Calculated properties

- CsAmTe₂ [R3̄m]: r2SCAN+rVV10 unit cell volume (hexagonal axes, 12 atoms) 490.7 Å³
- CsSnF₃ [Cmcm]: r2SCAN+rVV10 unit cell volume 455.4 Å³, number of atoms in the cell 20, volume per atom 22.77 Å³
- BaSrHfSnO₆ [Pmmm]: PET-OMAD-S (machine-learned potential) unit cell volume 138.5 Å³, number of formula units Z 1
- ScIr₃Al₂ [P4/mmm]: PBEsol unit cell volume 85.75 Å³, number of atoms in the cell 6